Simulation summary

[DFT-r2SCAN] orthorhombic RbPtUS3 (Cmcm): Pt magnetic moment = -0.16 Bohr magnetons, U magnetic moment = 1.62 Bohr magnetons
[r2SCAN+U] CoMnSeO6 (C2/c): Co magnetic moment = 0.03 Bohr magnetons, Mn magnetic moment = 3.49 Bohr magnetons
[DFT-r2SCAN] tetragonal ZrTaRu2 (P4/mmm): Ru magnetic moment = 0.23 Bohr magnetons
[r2SCAN+rVV10] C8H10N4NiO6S2 (P-1): Ni magnetic moment = 1.62 Bohr magnetons
[DFT-r2SCAN] rhombohedral Sr6PdCu (R-3): Cu magnetic moment = 0.03 Bohr magnetons
[DFT-r2SCAN] tetragonal Mn5GeB2 (I4/mcm): Ge magnetic moment = -0.15 Bohr magnetons, B magnetic moment = -0.17 Bohr magnetons
[DFT-r2SCAN] Ba4Pd3NbO12 (R-3m): Nb magnetic moment = 0.04 Bohr magnetons
[r2SCAN+U] LiBa4Np3O12 (R-3): Np magnetic moment = 1.74 Bohr magnetons
[r2SCAN+U+rVV10] monoclinic KCaTiBr6 (C2/c): Ti magnetic moment = 0.89 Bohr magnetons
[r2SCAN+rVV10] monoclinic RbPb2NpBr8 (P2/m): Np magnetic moment = 3.75 Bohr magnetons
[r2SCAN+rVV10] CsCeSeF2 (Cmcm): Ce magnetic moment = 0.92 Bohr magnetons
[DFT-r2SCAN] monoclinic Li3MnCr2S6 (C2/m): Mn magnetic moment = 3.74 Bohr magnetons, Cr magnetic moment = 2.78 Bohr magnetons
[DFT-r2SCAN] orthorhombic Fe5Pt (Cmmm): Pt magnetic moment = 0.60 Bohr magnetons
[DFT-r2SCAN] hexagonal Ti2PdAl3 (P63/mmc): Ti magnetic moment = 1.00 Bohr magnetons, Pd magnetic moment = 0.09 Bohr magnetons
[r2SCAN+U] orthorhombic CeGaO3 (Pnma): Ce magnetic moment = 0.95 Bohr magnetons
[DFT-r2SCAN] orthorhombic Fe3Rh3Pt2 (Pmmm): Pt magnetic moment = 0.03 Bohr magnetons